Simulation summary

compound, method, r.m.s. band velocity at the Fermi level [×10⁶ m/s], logarithmic moment ωln of the Eliashberg function [meV], Allen–Dynes root-mean-square phonon frequency ω2 [meV], product λ⟨ω²⟩ of electron-phonon coupling strength and mean-square phonon energy [meV²], λ-weighted median phonon energy [meV], energy of the highest-frequency phonon mode [meV]
tetragonal Nb₃Si, DFT (PBEsol), 0.22, 18, 21, 180, 18, 52